First-principles data

* palladous nitrate (Pd(NO3)2) (P2_1/c), Cl dopant on an O site (Cl(O)), 4e Wyckoff site, (x, y, z) = (0.03, 0.19, 0.21): DD-RSH-CAM (+1/0) charge transition level above the VBM 2.09 eV, donor ionization energy (+1/0) 3.91 eV, acceptor ionization energy (0/-1) 3.55 eV, (0/-1) charge transition level below the CBM 2.46 eV
* Na4WO5 (P-1): r2SCAN ⟨q_Bader⟩(Na) 0.87 e, ⟨q_Bader⟩(W) 3.08 e, ⟨q_Bader⟩(O) -1.31 e
* AgMg2GaTe4 (I-42m), Te vacancy: HSE06 (+2/0) charge transition level above the VBM 0.84 eV, (+2/0) charge transition level below the CBM 1.34 eV
* Rb2CaPaTe4 (P2/m): r2SCAN+rVV10 shifted to the HSE06 gap 589 nm refractive index for polarization 35° off the c-axis 2.30, nb(589 nm) 2.45, 589 nm refractive index along an indicatrix axis inclined at 17° to a 2.50